Crystal & Symmetry & Theory & Remark & Result & measured \\
\hline
LaV3SiBi & Amm2, No. 38 & r²SCAN & the magnetic order is undecided & largest atomic moment 1.70 μB; magnetisation 0.07 T; size of the spin polarisation at Fermi level 2 %; lead of parallel spins over the best other order -3 meV per magnetic atom & - \\
WUC2 & Pnma, No. 62 & r2SCAN+rVV10 & - & largest atomic moment 0.97 μB; magnetisation 0.00 T; size of the spin polarisation at Fermi level 0.00 %; lead of parallel spins over the best other order -6 meV per magnetic atom & - \\
VSr2O4 & I4/mmm, No. 139 & r2SCAN+U & - & largest atomic moment 0.77 μB; magnetisation 0.00 T; lead of parallel spins over the best other order -9 meV per magnetic atom & - \\
Ti2Cr2LaCa3O12 & P1, No. 1 & HSE & - & largest atomic moment 2.37 μB; magnetisation 0.00 T; lead of parallel spins over the best other order -5 meV per magnetic atom & - \\
LiNi2MnO4 & Cmmm & r2SCAN+U & - & largest atomic moment 3.36 μB; magnetisation 0.00 T; lead of parallel spins over the best other order -92 meV per magnetic atom & - \\
RhFeLaGe2 & I-4m2, No. 119 & r²SCAN & - & largest atomic moment 2.90 μB; magnetisation 0.00 T; size of the spin polarisation at Fermi level 0.00 %; lead of parallel spins over the best other order -141 meV per magnetic atom & - \\
La5Cr5O14 & Pmc21 & r2SCAN+U & - & largest atomic moment 2.83 μB; magnetisation 0.00 T; lead of parallel spins over the best other order -141 meV per magnetic atom & - \\
RhScFeMnO6 & P3m1, No. 156 & r2SCAN+U & - & largest atomic moment 3.78 μB; magnetisation 0.00 T; lead of parallel spins over the best other order -134 meV per magnetic atom & - \\
WHf5Ba24O36 & P-3, No. 147 & r²SCAN & the magnetic order is undecided & largest atomic moment 0.77 μB; magnetisation 0.02 T; lead of parallel spins over the best other order 0.0 meV per magnetic atom & - \\
AgLi4O3 & Pmmm, No. 47 & r²SCAN & the magnetic order is undecided & largest atomic moment 0.43 μB; magnetisation 0.15 T & - \\
GaZn2Mn & P4/mmm, No. 123 & r²SCAN & the magnetic order is undecided & largest atomic moment 3.42 μB; magnetisation 0.65 T; size of the spin polarisation at Fermi level 14 %; lead of parallel spins over the best other order 3 meV per magnetic atom & - \\
NH4Mo5S10·2NH3 & Pm & r2SCAN+rVV10 & the magnetic order is undecided & largest atomic moment 0.06 μB; magnetisation 0.01 T; size of the spin polarisation at Fermi level 19 % & - \\
PdFe & I41/amd, No. 141 & r²SCAN & - & largest atomic moment 3.27 μB; magnetisation 1.49 T; size of the spin polarisation at Fermi level 75 %; lead of parallel spins over the best other order 85 meV per magnetic atom & PdFe (CuAuI type, P4/mmm): ordered moment = 2.85 μB (for Fe); PdFe (P4/mmm): saturation magnetisation = 1.382 T \\
Ni2MoSe5 & P-3 & r2SCAN+rVV10 & - & largest atomic moment 0.88 μB; magnetisation 0.03 T; size of the spin polarisation at Fermi level 54 % & - \\
CrTiF8 & P-1 & r2SCAN+U+rVV10 & the magnetic order is undecided & largest atomic moment 1.60 μB; magnetisation 0.00 T; lead of parallel spins over the best other order 0.0 meV per magnetic atom & - \\
Sn5Co2La4 & C2/m, No. 12 & r²SCAN & the magnetic order is undecided & largest atomic moment 1.62 μB; magnetisation 0.12 T; size of the spin polarisation at Fermi level 23 %; lead of parallel spins over the best other order 0.0 meV per magnetic atom & - \\
CoFe3B4 & Pm, No. 6 & r²SCAN & - & largest atomic moment 2.13 μB; magnetisation 0.00 T; size of the spin polarisation at Fermi level 0.00 %; lead of parallel spins over the best other order -44 meV per magnetic atom & - \\
Ni5Mn & Cmmm, No. 65 & r²SCAN & - & largest atomic moment 3.53 μB; magnetisation 1.24 T; size of the spin polarisation at Fermi level 50 %; lead of parallel spins over the best other order 54 meV per magnetic atom & - \\
VGa20Sc11O48 & F222, No. 22 & r²SCAN & the magnetic order is undecided & largest atomic moment 1.70 μB; magnetisation 0.03 T; lead of parallel spins over the best other order 0.0 meV per magnetic atom & - \\
VGaFe2O6 & R3, No. 146 & r2SCAN+U & - & largest atomic moment 3.93 μB; magnetisation 0.23 T; lead of parallel spins over the best other order -162 meV per magnetic atom & - \\
V3PdSb3 & C2/m & r2SCAN+rVV10 & - & largest atomic moment 2.02 μB; magnetisation 0.09 T; size of the spin polarisation at Fermi level 24 % & - \\
weberite-type U2Ba2O7 & - & r²SCAN & the magnetic order is undecided & largest atomic moment 0.89 μB; magnetisation 0.00 T; lead of parallel spins over the best other order -3 meV per magnetic atom & - \\
CrGe & P213 & r²SCAN & - & largest atomic moment 2.66 μB; magnetisation 0.00 T; size of the spin polarisation at Fermi level 0.00 %; lead of parallel spins over the best other order -82 meV per magnetic atom & - \\
YFe2Ge2 & I4/mmm & r²SCAN & - & largest atomic moment 2.77 μB; magnetisation 0.74 T; size of the spin polarisation at Fermi level 4 %; lead of parallel spins over the best other order 33 meV per magnetic atom & - \\
Ti5As2 & Pmc21, No. 26 & r2SCAN+rVV10 & - & largest atomic moment 0.40 μB; magnetisation 0.00 T; size of the spin polarisation at Fermi level 0.00 % & - \\
GaGd2SbO7 & Imma, No. 74 & r²SCAN & - & largest atomic moment 6.84 μB; magnetisation 0.00 T; lead of parallel spins over the best other order -3 meV per magnetic atom & - \\
Ni7Ta6 & R-3m, No. 166 & r²SCAN & - & largest atomic moment 0.50 μB; magnetisation 0.00 T; size of the spin polarisation at Fermi level 0.00 %; lead of parallel spins over the best other order -4 meV per magnetic atom & - \\
NiNb2Ba & Amm2, No. 38 & r²SCAN & - & largest atomic moment 0.31 μB; magnetisation 0.01 T; size of the spin polarisation at Fermi level 0.00 %; lead of parallel spins over the best other order 14 meV per magnetic atom & - \\
Cu2NiLa6Ge3 & P21/m, No. 11 & r²SCAN & the magnetic order is undecided & largest atomic moment 0.13 μB; magnetisation 0.07 T; size of the spin polarisation at Fermi level 0.00 % & - \\
ZrRhCoTe6 & Pm, No. 6 & r2SCAN+rVV10 & - & largest atomic moment 1.40 μB; size of the spin polarisation at Fermi level 27 % & - \\
CrSc3O6 & R-3, No. 148 & r²SCAN & the magnetic order is undecided & largest atomic moment 2.43 μB; magnetisation 0.31 T; lead of parallel spins over the best other order -4 meV per magnetic atom & - \\
CrC & P63/mmc, No. 194 & r2SCAN+rVV10 & - & largest atomic moment 1.25 μB; magnetisation 0.00 T; size of the spin polarisation at Fermi level 0.00 %; lead of parallel spins over the best other order -96.8 meV per magnetic atom & - \\